{"compound": "tetragonal MgBiO2F", "space_group": "P4mm, no. 99", "method": "r2SCAN", "theoretical VBM–CBM gap [eV]": 2.75}
{"compound": "cubic ScNiAs (scandium nickel arsenide)", "space_group": "F-43m, no. 216", "system": "-1.5% biaxial strain in (001), no Poisson relaxation", "method": "r2SCAN0", "theoretical VBM–CBM gap [eV]": 1.40}
{"compound": "Ca2LaNi8Pt", "space_group": "R-3m", "method": "r2SCAN", "theoretical VBM–CBM gap [eV]": 0.00}
{"compound": "Ce2TaNbN6", "space_group": "P21/c", "method": "HSE06", "theoretical VBM–CBM gap [eV]": 1.04}
{"compound": "Zr2RuPd", "space_group": "P4/mmm", "method": "v2-sregTM", "theoretical VBM–CBM gap [eV]": 0.00}
{"compound": "orthorhombic Pb4GaTaO8 (lead gallium tantalum oxide)", "space_group": "Cmmm, no. 65", "system": "in the Ba4GaTaO8 lattice", "method": "r2SCAN", "theoretical VBM–CBM gap [eV]": 2.27}
{"compound": "Na2TmSbS4", "space_group": "P2/m", "method": "HSE06", "remark": "4f levels left out", "theoretical VBM–CBM gap [eV]": 2.12}
{"compound": "orthorhombic Pd-Au-Cu compound Pd2AuCu2", "space_group": "Cmcm, no. 63", "method": "LDA", "theoretical VBM–CBM gap [eV]": 0.00}
{"compound": "cubic Rb2CdVCl6 (rubidium cadmium vanadium chloride)", "space_group": "Fm-3m, no. 225", "method": "HSE06", "theoretical VBM–CBM gap [eV]": 2.94}
{"compound": "monoclinic K3NaCe2S6 (potassium sodium cerium sulfide)", "space_group": "C2/m, no. 12", "method": "HSE06", "theoretical VBM–CBM gap [eV]": 2.50}
{"compound": "BeB2H6", "space_group": "Ibam", "method": "r2SCAN+rVV10", "theoretical VBM–CBM gap [eV]": 5.63}
{"compound": "tetragonal Mo-Zr compound Mo4Zr", "space_group": "I4/m, no. 87", "method": "PBEsol+DMFT", "theoretical VBM–CBM gap [eV]": 0.00}
{"compound": "rhombohedral Ba-Cu-Ag compound Ba2Cu3Ag14", "space_group": "R-3m, no. 166", "method": "r2SCAN", "theoretical VBM–CBM gap [eV]": 0.00}
{"compound": "monoclinic Ga3Al3NP3As2", "space_group": "Pm, no. 6", "method": "PBE0", "theoretical VBM–CBM gap [eV]": 1.41}
{"compound": "trigonal NbHf2Se2Te4", "space_group": "P3m1, no. 156", "method": "LDA", "theoretical VBM–CBM gap [eV]": 0.00}
{"compound": "LiBr·H2O", "space_group": "Cmcm", "method": "HSE06", "theoretical VBM–CBM gap [eV]": 5.73}
{"compound": "rhombohedral Hg2Tl2Se (mercury thallium selenide)", "space_group": "R-3m, no. 166", "method": "HSE06", "theoretical VBM–CBM gap [eV]": 0.00}
{"compound": "orthorhombic AlGa4Sb4As", "space_group": "Imm2, no. 44", "method": "HSE06", "theoretical VBM–CBM gap [eV]": 0.92}
{"compound": "Gd2GeCl2", "space_group": "P-3m1", "method": "HSE06", "theoretical VBM–CBM gap [eV]": 0.45}
{"compound": "tetragonal W-Co-Ni compound WCo2Ni", "space_group": "P4/mmm, no. 123", "method": "HSE06", "theoretical VBM–CBM gap [eV]": 0.00}
{"compound": "orthorhombic Mo-Pt compound MoPt2", "space_group": "Immm, no. 71", "system": "[010] axis strained uniaxially by -1%", "method": "HSEsol+SOC", "theoretical VBM–CBM gap [eV]": 0.00}
{"compound": "orthorhombic Ti-W-Al compound Ti2WAl5", "space_group": "Pmmm, no. 47", "method": "HSE06", "theoretical VBM–CBM gap [eV]": 0.00}
{"compound": "orthorhombic Fe-Pd-Ni compound Fe2Pd3Ni3", "space_group": "Pmmm, no. 47", "method": "PBEsol", "theoretical VBM–CBM gap [eV]": 0.00}
{"compound": "orthorhombic AlGe2As", "space_group": "Pmm2, no. 25", "method": "r2SCAN", "theoretical VBM–CBM gap [eV]": 0.64}
{"compound": "MgVBO4", "space_group": "Cmcm", "method": "HSE06", "theoretical VBM–CBM gap [eV]": 3.33}
{"compound": "orthorhombic Hg2SiO4", "space_group": "Fddd, no. 70", "method": "HSE06", "theoretical VBM–CBM gap [eV]": 2.91}
{"compound": "orthorhombic lithium ozonide (LiO3)", "space_group": "Imm2, no. 44", "method": "r2SCAN", "theoretical VBM–CBM gap [eV]": 1.46}
{"compound": "orthorhombic PdN2Se", "space_group": "Cmcm, no. 63", "method": "r2SCAN+rVV10", "theoretical VBM–CBM gap [eV]": 0.00}
{"compound": "trigonal TiMn2S6 (titanium manganese sulfide)", "space_group": "P-3m1, no. 164", "method": "rev-vdW-DF2", "theoretical VBM–CBM gap [eV]": 0.00}
{"compound": "monoclinic LiNpSn2Br8 (lithium neptunium tin bromide)", "space_group": "P2/m, no. 10", "method": "r2SCAN+rVV10", "theoretical VBM–CBM gap [eV]": 1.80}
{"compound": "monoclinic LiPaMoO4 (lithium protactinium molybdenum oxide)", "space_group": "C2/m, no. 12", "method": "HSE06", "theoretical VBM–CBM gap [eV]": 1.54}
{"compound": "CdSiN2", "space_group": "Pna21", "method": "QSGW", "theoretical VBM–CBM gap [eV]": 3.79}